DFT results

- HfVAu4 (#123): PBEsol cell volume V 102.2 Å³, number of formula units Z 1
- Ta2Nb4AsP5 (#8): PBEsol unit cell volume (24 atoms) 378.6 Å³, volume per atom 15.78 Å³
- Co2B (dicobalt boride) (#140): r²SCAN cell volume V 103.2 Å³, number of formula units Z 4
- NiZnGa (#63): r²SCAN cell volume (Z = 4) 153.2 Å³, volume per atom 12.77 Å³